Within DFT-r2SCAN, β-BeO (+2% isotropic strain within the (110) plane) is found to have a strain along the (110) plane normal of -1.000 %.